First-principles data

HgC10N2H8Br2 (space group Cmmm, No. 65)
functional: r2SCAN+rVV10
unit cell volume: 568.1 Å³
number of formula units Z: 2

Hf3CoPd2Ge3 (space group Amm2)
functional: SevenNet-0 (machine-learned potential)
unit-cell volume (Z = 2): 297.6 Å³

Nb2V2GeSi (space group P4mm, No. 99)
functional: optB86b-vdW
volume of the unit cell: 90.43 Å³
number of formula units Z: 1

fcc Co
functional: RPBE
volume of the conventional unit cell: 45.19 Å³
number of atoms in the cell: 4